When interstitial Ag in LaAg3P2S8 [C2/c] is calculated with HSE06 hybrid DFT, the transition level above valence band (+1/-1) is 2.13 eV and the transition level below conduction band (+1/-1) is 0.90 eV.